DFT results

Task: estimate the optPBE-vdW result for Zn2SbMn3O8 (R-3m) (remark: not the ground state).
Answer: unit cell volume (hexagonal axes) 504.8 Å³ and number of formula units Z 3

Task: estimate the r2SCAN meta-GGA result for copper tungsten oxide (CuWO4) (P-1).
Answer: unit cell volume (12 atoms) 170.4 Å³

Task: estimate the DFT (PBEsol) result for ε-TiO.
Answer: unit cell volume 60.38 Å³ and number of formula units Z 3

Q: What does vdW-DF2 give for SiGeN2 (Pmn21)?
A: The unit cell volume is 116.0 Å³ and the number of formula units Z is 2.

Task: estimate the SevenNet-l3i5+D3(BJ) (machine-learned potential) result for Sr4PSbICl (P1).
Answer: unit cell volume 816.4 Å³ and number of atoms in the cell 24

Task: estimate the DFT (PBEsol) result for hafnium aluminum carbide (Hf4AlC3) (P63/mmc).
Answer: unit cell volume (Z = 2) 230.4 Å³

Q: What does r2SCAN meta-GGA give for potassium calcium cadmium telluride (K2CaCd2Te4) (C2/m)?
A: The unit cell volume is 634.6 Å³ and the number of formula units Z is 2.

Q: What does MS1 give for calcium magnesium phosphide (CaMg5P4) (P-3m1)?
A: The unit cell volume (Z = 1) is 206.2 Å³.

Task: estimate the r²SCAN+D3(BJ) result for α-BeBr2.
Answer: unit cell volume (Z = 4) 316.8 Å³ and volume per atom 26.40 Å³

Q: What does vdW-DF3-opt2 give for SnGeO2 (P21)?
A: The unit cell volume (8 atoms) is 143.7 Å³ and the volume per atom is 17.96 Å³.

Q: What does r2SCAN meta-GGA give for PbSbO2At (Cmcm)?
A: The unit cell volume is 460.6 Å³, the number of atoms in the cell is 20 and the volume per atom is 23.03 Å³.

Task: estimate the r2SCAN meta-GGA result for ZrPdGeSi (Pmn21).
Answer: unit cell volume (Z = 2) 132.4 Å³

Q: What does r2SCAN meta-GGA give for manganese cobalt germanide (MnCoGe) (P63mc)?
A: The unit cell volume is 76.92 Å³ and the number of atoms in the cell is 6.

Q: What does r2SCAN meta-GGA give for barium calcium tin oxide (BaCaSn2O6) (P4/mmm)?
A: The unit cell volume is 135.7 Å³ and the number of atoms in the cell is 10.

Q: What does DFT (PBE) give for rock-salt PbTe (Fm-3m)?
A: The unit cell volume (Z = 4) is 287.1 Å³ and the volume per atom is 35.89 Å³.

Q: What does r2SCAN meta-GGA give for NiSbTe (P213)?
A: The unit cell volume (Z = 4) is 255.1 Å³ and the volume per atom is 21.26 Å³.

Task: estimate the DFT (PBEsol) result for BaCa2Ni3Sn3Ge6 (Fmm2).
Answer: unit cell volume 1216 Å³ and number of atoms in the cell 60

Q: What does HSE06 hybrid DFT give for Sc2PSbO8 (Cmmm)?
A: The unit cell volume (24 atoms) is 254.4 Å³.

Q: What does MACE-MPA-0 (machine-learned potential) give for LaTaN2O (Pmc21)?
A: The unit cell volume (Z = 2) is 135.7 Å³.

Task: estimate the r²SCAN+U+rVV10 result for CsSrMnCl6 (C2).
Answer: unit cell volume (18 atoms) 609.1 Å³ and volume per atom 33.84 Å³

Task: estimate the SevenNet-l3i5 (machine-learned potential) result for intermetallic Ta5Ru6Ni (Immm) (remark: doubtful: it relaxed to a cell whose proportions differ from the given one's by over 8%).
Answer: unit cell volume 372.1 Å³, number of atoms in the cell 24 and volume per atom 15.51 Å³

Task: estimate the r2SCAN meta-GGA result for GeBi2S2Te2 (Imm2).
Answer: unit cell volume 427.7 Å³, number of formula units Z 2 and volume per atom 30.55 Å³

Task: estimate the rVV10 result for antimonselite (Sb2Se3).
Answer: unit cell volume (Z = 4) 577.4 Å³

Task: estimate the r2SCAN meta-GGA result for intermetallic BaAu2Al (P63/mmc).
Answer: unit cell volume (8 atoms) 206.0 Å³